First-principles data

With r2SCAN meta-GGA, we obtain for Al<sub>2</sub>SnZr<sub>5</sub> [I4/mcm, #140] a principal EFG component V<sub>zz</sub> at the Al site of -2.18 ×10²¹ V/m², a η<sub>Q</sub>(Al) of 0.04, an absolute value of the nuclear quadrupole coupling constant of aluminum of 7.74 MHz, a highest nuclear quadrupole resonance frequency of aluminum of 2.32 MHz, a principal EFG component V<sub>zz</sub> at the Sn site of 0.84 ×10²¹ V/m² and a η<sub>Q</sub>(Sn) of 0.19.
Calculations on C<sub>14</sub>H<sub>16</sub>N<sub>14</sub>Zn [C2/m, #12] with r2SCAN+rVV10 yield a principal EFG component V<sub>zz</sub> at the Zn site of 2.23 ×10²¹ V/m², a η<sub>Q</sub>(Zn) of 0.46, an absolute value of the nuclear quadrupole coupling constant of zinc of 6.57 MHz and a highest nuclear quadrupole resonance frequency of zinc of 1.90 MHz.